{"formula": "zirconium iridium silicide ZrIr₂Si", "sg": "Cmcm, No. 63", "xc": "r2SCAN+SOC", "cell volume [Å³]": 248.1, "number of formula units Z": 4}
{"formula": "MnFePdNi intermetallic", "sg": "P4mm, No. 99", "xc": "DFT (PBEsol)", "unit cell volume (Z = 1) [Å³]": 50.21, "volume per atom [Å³]": 12.55}
{"formula": "Ag₂Sr₂C₁₂Se₃", "sg": "P3, No. 143", "xc": "r2SCAN+rVV10", "cell volume [Å³]": 286.9, "number of formula units Z": 1}
{"formula": "ordered Cs₀.₅Rb₀.₅Cl₀.₅I₀.₅", "sg": "P4mm, No. 99", "xc": "DFT (PBEsol)", "unit cell volume [Å³]": 187.2, "number of atoms in the cell": 4}
{"formula": "ordered Rb₀.₅Na₀.₅PO₃", "sg": "P1, No. 1", "xc": "DFT (r2SCAN)", "unit cell volume (10 atoms) [Å³]": 149.9}
{"formula": "SiP", "sg": "R3̄m, No. 166", "xc": "rev-vdW-DF2", "unit cell volume (hexagonal axes) [Å³]": 244.9, "number of formula units Z": 6}
{"formula": "PbGe2", "sg": "P-3m1", "xc": "DFT (PBEsol)", "unit cell volume [Å³]": 171.5, "number of atoms in the cell": 6}
{"formula": "strontium gold oxide SrAu₂O₄", "sg": "I4₁/a, No. 88", "xc": "DFT (r2SCAN)", "unit cell volume (Z = 4) [Å³]": 394.9, "volume per atom [Å³]": 14.11}
{"formula": "Na2NiSnF8", "sg": "Cmmm", "xc": "r2SCAN+U", "unit cell volume (24 atoms) [Å³]": 323.0}
{"formula": "yttrium silver manganese oxide Y₂Ag₂Mn₃O₁₀", "sg": "I4/mmm, No. 139", "xc": "PBE+U", "conventional cell volume (34 atoms) [Å³]": 397.5}
{"formula": "Cd2STe", "sg": "I41/amd", "xc": "hybrid DFT (HSE06)", "conventional cell volume [Å³]": 387.8, "number of atoms in the cell": 16}
{"formula": "pyrite-type PtP2", "sg": "Pa-3", "xc": "rev-vdW-DF2", "cell volume V (12 atoms) [Å³]": 190.3, "volume per atom [Å³]": 15.86}
{"formula": "ordered Sn₀.₂₅Ge₀.₅Si₀.₂₅O₂", "sg": "Pmmm, No. 47", "xc": "DFT (PBEsol)", "unit cell volume (24 atoms) [Å³]": 234.1}
{"formula": "alpha-quartz SiO₂", "sg": "P3₂21, No. 154", "xc": "MACE-MPA-0 (machine-learned potential)", "volume of the unit cell [Å³]": 120.3, "number of formula units Z": 3}
{"formula": "calcium nitride Ca₃N₂", "sg": "P6₃/mmc, No. 194", "xc": "PET-OMAD-S+D3(BJ) (machine-learned potential)", "cell volume (Z = 2) [Å³]": 179.4, "volume per atom [Å³]": 17.94}
{"formula": "bismuth selenide Bi₂Se₃", "sg": "P2₁/m, No. 11", "xc": "DFT (PBEsol)", "unit cell volume (10 atoms) [Å³]": 304.1}